{"formula": "Hf3ZrCN3", "sg": "Pmmm, No. 47", "xc": "DFT-PBEsol", "min. optical phonon freq. at Γ (imag. as negative) [cm⁻¹]": 121.2, "electron-phonon coupling parameter": 0.562, "electron mean free path λ (300 K) [nm]": 7.343}
{"formula": "BaSrAsBr", "sg": "R3m, No. 160", "xc": "vdW-DF2", "min. optical phonon freq. at Γ (imag. as negative) [cm⁻¹]": 51.57}